OFR2 gives LaN2 in I4/mmm a unit cell volume of 84.29 Å³, a number of atoms in the cell of 6 and a volume per atom of 14.05 Å³.